Computed values

Within DFT-PBEsol, Cu2HfS2Se (C2/m) is found to have a unit-cell volume of 462.2 Å³ and a number of atoms in the cell of 24.

Within DFT-PBEsol, Ta2CrRu (No. 225) is found to have a volume of the unit cell of 238.4 Å³ and a number of atoms in the cell of 16.